* tusionite (MnSn(BO3)2): r²SCAN ΔHf -2.28 eV/atom
* La5MgIn6 in Immm, no. 71: r²SCAN intensity reflection coefficient at 450 nm 57 %, intensity reflection coefficient at 550 nm 63 %, intensity reflection coefficient at 633 nm 61 %, intensity reflection coefficient at 650 nm 60 %
* Ca8Ga2Al in C2/m, (100) surface, ending in Ca over Al and, on the other side, ending in Ca over Ca and Ga: r²SCAN average surface energy 0.64 J/m^2, mean tensile surface stress averaged over in-plane directions 0.7 N/m
* Ca3SeS2 in P-3m1, no. 164: r²SCAN optical permittivity ε_opt 4.77, phonon contribution to the static permittivity 6.19, real part of the refractive index 2.18, double refraction 0.004, sub-gap reflectivity R 0.138, electronic polarizability αe 19.2 Å³ per formula unit
* CuMnVO4 in Cmcm: HSE optical permittivity ε_opt 5.20, real part of the refractive index 2.28, double refraction 0.287, sub-gap reflectivity R 0.152, electronic polarizability αe 11.3 Å³ per formula unit
* Th3PuO8 in R-3m, no. 166: r²SCAN plutonium site moment 3.67 μ_B
* CuCdAlTe3 in Cm, no. 8, Al-site vacancy, in the growth limit that most favours this defect: r²SCAN+rVV10 with HSE06 band edges ΔEf(q = -2) with the Fermi energy at the VBM 2.21 eV, ΔEf(q = -3) with the Fermi energy at the VBM 3.23 eV
* Y4RhCu3 in Pmm2: r²SCAN orbital-resolved DOS at EF for Y 4d (eV⁻¹ per Y atom) 0.83, orbital-resolved DOS at EF for Rh 4d (eV⁻¹ per Rh atom) 0.20, orbital-resolved DOS at EF for Cu 3d (eV⁻¹ per Cu atom) 0.069
* TbAgPd6O8 in Pm-3, no. 200: Boltzmann equation in the hybrid HSE06 proportion of lattice thermal conductivity due to interband phonon tunnelling at room temperature (Boltzmann transport, HSE06) 3.07 %, anisotropy factor κ_lat(max)/κ_lat(min) at room temperature from the BTE with the HSE06 hybrid functional 1.00, HSE06 Boltzmann-transport lattice thermal conductivity κl along the poorest-conducting direction at room temperature 13.31 W/mK, average phonon broadening relative to mode frequency at room temperature from the BTE with the HSE06 hybrid functional 0.90 %, HSE06 lattice thermal conductivity κ_lat at room temperature, averaged over x, y and z 13.3 W/mK
* CaGa2S4 in Fddd, no. 70: r²SCAN optical permittivity ε_opt 5.19, phonon contribution to the static permittivity 5.11, real part of the refractive index 2.28, double refraction 0.234, sub-gap reflectivity R 0.152, electronic polarizability αe 21.5 Å³ per formula unit
* SnZrCl6 in R-3, no. 148, +0.8% [0001] uniaxial strain: GGA-PBEsol lowest ω_opt(Γ) (< 0 if imaginary) 51.53 cm⁻¹
* Li2HfO3 in C2/c, no. 15, Mg dopant on a Li site, crystallographic site 4e at (0, 0.24, 0.25), synthesis conditions most favoring the defect: r²SCAN with HSE06 band edges (remark: further charges may be stable) ΔEf(q = +1) with the Fermi energy at the VBM -4.52 eV, ΔEf(q = 0) with the Fermi energy at the VBM 0.89 eV, ΔEf(q = -1) with the Fermi energy at the VBM 7.55 eV
* Sr-terminated SrZrO3(010)/Ni(111) interface: r²SCAN+rVV10 (remark: this method failed a lab check: a work of adhesion's change between two substrates) ideal work of separation 1.25 J/m^2, min(W_sep, 2γ_metal) 1.25 J/m^2, Young–Dupré contact angle 120 deg
* Ta2O5 in C2/m, no. 12: r²SCAN shortest Ta–O distance 1.86 Å
* Sr3PdGa3 in P-1, no. 2, neutral H in an interstitial position, 28-atom supercell, referenced to the pure elements: GAM (remark: doubtful: it includes the strain energy of another functional's geometry) E_f -0.15 eV
* LaYCo in Immm, no. 71, at a pressure of 2 GPa: GGA-PBEsol calculated electronic band gap 0.00 eV
* LiAg3Mn2O6 in C2/m: r²SCAN+U shifted to the HSE06 gap calculated excess of the optical onset over the energy gap 0.53 eV, direct absorption onset at α = 10 μm⁻¹ 2.84 eV, optical absorption coefficient for vertical transitions at a wavelength of 589 nm 0.00 per μm, ideal solar cell efficiency η (thickness L = 0.5 μm, direct absorption) 9.5 %
* ferroelectric LiNbO3 in R3c, no. 161: r²SCAN specific heat capacity at room temperature 0.653 kJ/(kg K)
* Ba5Ho8Zn4O21 in I4/m, no. 87: r²SCAN average Bader volume per Ba atom 22.9 Å^3, average Bader volume per Ho atom 12.6 Å^3, average Bader volume per Zn atom 9.4 Å^3, average Bader volume per O atom 13.3 Å^3
* L12 TiIr3 in Pm-3m, no. 221, (111)-oriented surface, 6.6 Å thick: optB88-vdW surface energy γ 2.77 J/m^2
* HgGa4P4Se in R3m: r²SCAN (remark: signs depend on the cell's orientation) electronic contribution to the electro-optic coefficient r22 2.37 pm/V, electronic contribution to the electro-optic coefficient r51 1.65 pm/V, electronic contribution to the electro-optic coefficient r33 -3.25 pm/V, electronic contribution to the electro-optic coefficient r13 1.76 pm/V
* two-layer MgI2: r²SCAN+rVV10 W_sep 0.181 J/m^2, tangential stiffness 8.3 GPa/nm, vertical separation Δz from the lower layer's top atom to the upper layer's bottom atom 3.561 Å
* RhPt in P4/nmm, (001) surface, 7.7 Å film: GGA-PBEsol calculated electronic band gap 0.00 eV
* Tl3Cu2PdBr8 in P-3m1, no. 164: r²SCAN+U+rVV10 calculated band gap with SOC 0.00 eV